First-principles data

Within r2SCAN, triclinic GaFeN8 in P-1, no. 2 is found to have a mean distance from Ga to its 6 nearest neighbours of 2.050 Å.